First-principles data

Formula & System & Method & Remark & Result \\
\hline
P substituting for Si at the Pt2Si(001)/Si(001) interface & 1.69×10¹⁴ per cm² & hybrid DFT (HSE06) & the contact is strongly strained; an idealized interface; the same calculation in r2SCAN failed its lab check & segregation energy (from the interior of Si) -0.28 eV; segregation energy (from the interior of Pt2Si) -0.97 eV; partition energy (inside Pt2Si less inside Si) 0.69 eV \\
interfacial Se occupying the N site at the Pt(001)/GaN(0001) contact & 0.71×10¹⁴ per cm² & DFT (r2SCAN) & the reference site may not be converged; an idealized interface; this method failed its lab check on Si and Ge & segregation energy (from the interior of GaN) -2.02 eV \\